BiVO5 [No. 15], -0.75% biaxial strain in the (001) plane by PET-OMat-S+D3(BJ) (machine-learned potential) => E_strained − E_unstrained 0.353 meV per atom, average in-plane stress (tensile positive) -0.518 GPa
BaCa3Ge8 [R32], -1.5% uniaxial strain along [0001] by PET-MAD-S 1.6 (machine-learned potential) => E_strained − E_unstrained 1.127 meV per atom, uniaxial stress (tension positive) -0.970 GPa
rock-salt MgSe [No. 225], +2.4% uniaxial strain along [001] by r²SCAN => E_strained − E_unstrained 3.549 meV per atom, uniaxial stress (tension positive) 2.278 GPa
CdI2-type HfS2, +1.5% biaxial strain in the (0001) plane by r2SCAN+rVV10 => E_strained − E_unstrained 5.288 meV per atom, average in-plane stress (tensile positive) 2.568 GPa
SiGe4C3 [No. 121], +1.5% biaxial strain in the (100) plane by PET-MAD-S 1.6 (machine-learned potential) => E_strained − E_unstrained 4.931 meV per atom, average in-plane stress (tensile positive) 3.634 GPa
SrBaGeAs2 [No. 4], +1.5% biaxial strain in the (001) plane by MACE-MPA-0 (machine-learned potential) => E_strained − E_unstrained 3.091 meV per atom, average in-plane stress (tensile positive) 1.065 GPa
AlIn5P4As2 [No. 156], +2.4% biaxial strain in the (0001) plane by r²SCAN => E_strained − E_unstrained 12.94 meV per atom, average in-plane stress (tensile positive) 3.237 GPa
GaRh2BaAs [No. 107], +0.5% biaxial strain in the (100) plane by SevenNet-0 (machine-learned potential) => E_strained − E_unstrained 0.240 meV per atom, average in-plane stress (tensile positive) 0.355 GPa
hexagonal La2O3 [P-3m1], +0.8% biaxial strain in the (10-10) plane by GGA-PBEsol => E_strained − E_unstrained 0.651 meV per atom, average in-plane stress (tensile positive) 0.951 GPa
α-Al, +2.25% shear strain between [001] and [110] by EAM (force field) => E_strained − E_unstrained 0.833 meV per atom, τ_shear 0.717 GPa
NaCl-type GaN, +4.5% biaxial strain in the (110) plane, other dimensions held by PET-OMat-S (machine-learned potential) => E_strained − E_unstrained 57.28 meV per atom, average in-plane stress (tensile positive) 19.02 GPa
chalcopyrite GaAgS2 [No. 122], +3.6% biaxial strain in the (100) plane, other dimensions held by PET-MAD-S 1.6+D3(BJ) (machine-learned potential) => E_strained − E_unstrained 21.64 meV per atom, average in-plane stress (tensile positive) 4.236 GPa